Compound	Space group	Method	Result
Ba3Ag4Bi4	Immm	r2SCAN+rVV10	ε_2 at 0.5 eV excluding the intraband (Drude) term 6.3; ε_2 at 0.75 eV excluding the intraband (Drude) term 7.2; ε_2 at 1 eV excluding the intraband (Drude) term 12; ε_2 at 1.25 eV excluding the intraband (Drude) term 11; ε_2 at 1.5 eV excluding the intraband (Drude) term 11; ε_2 at 2 eV excluding the intraband (Drude) term 20
cubic ZrNiCuIn	F-43m	r²SCAN	ε_2 at 3 eV excluding the intraband (Drude) term 15; ε_2 at 5 eV excluding the intraband (Drude) term 9.9
tetragonal La2Pd3CuSb4	P-4m2	r²SCAN	ε_2 at 0.5 eV excluding the intraband (Drude) term 68; ε_2 at 0.75 eV excluding the intraband (Drude) term 37; ε_2 at 1 eV excluding the intraband (Drude) term 21; ε_2 at 1.25 eV excluding the intraband (Drude) term 15; ε_2 at 1.5 eV excluding the intraband (Drude) term 15; ε_2 at 2 eV excluding the intraband (Drude) term 18
YPtAl4Ge2	R-3m	r²SCAN	ε_2 at 3 eV excluding the intraband (Drude) term 16; ε_2 at 5 eV excluding the intraband (Drude) term 13
orthorhombic Mg3Ru	Pmmn	r²SCAN	ε_2 at 3 eV excluding the intraband (Drude) term 17; ε_2 at 5 eV excluding the intraband (Drude) term 4.3
orthorhombic La3Ni4Zn4	Immm	r²SCAN	ε_2 at 0.5 eV excluding the intraband (Drude) term 93; ε_2 at 0.75 eV excluding the intraband (Drude) term 62; ε_2 at 1 eV excluding the intraband (Drude) term 39; ε_2 at 1.25 eV excluding the intraband (Drude) term 33; ε_2 at 1.5 eV excluding the intraband (Drude) term 30; ε_2 at 2 eV excluding the intraband (Drude) term 21
tetragonal La2Sc2Ge2H	I4/mmm	r²SCAN	ε_2 at 3 eV excluding the intraband (Drude) term 11; ε_2 at 5 eV excluding the intraband (Drude) term 8.6
tetragonal Tb2Ni5C3	P4/mbm	r²SCAN	ε_2 at 0.5 eV excluding the intraband (Drude) term 58; ε_2 at 0.75 eV excluding the intraband (Drude) term 39; ε_2 at 1 eV excluding the intraband (Drude) term 26; ε_2 at 1.25 eV excluding the intraband (Drude) term 26; ε_2 at 1.5 eV excluding the intraband (Drude) term 26; ε_2 at 2 eV excluding the intraband (Drude) term 13